First-principles data

Pt3LaCa6 (No. 186); r2SCAN, for the best-conducting or the mean polarisation (remark: above a zero of ε1 at 0.32 eV that is too damped to count); lowest plasmon energy (best-conducting or mean polarization) 10.36 eV
Zr8C4N3 (No. 212); r2SCAN+rVV10, for the best-conducting or the mean polarisation (remark: above a zero of ε1 at 2.29 eV that is too damped to count); lowest plasmon energy (best-conducting or mean polarization) 16.49 eV
filled β-Mn-type Ni2Mo3N; r2SCAN, for the best-conducting or the mean polarisation (remark: above a zero of ε1 at 0.51 eV that is too damped to count); lowest plasmon energy (best-conducting or mean polarization) 15.26 eV
NbBaO3 (No. 195); r2SCAN, for the best-conducting or the mean polarisation (remark: above a zero of ε1 at 0.16 eV that is too damped to count); lowest plasmon energy (best-conducting or mean polarization) 12.39 eV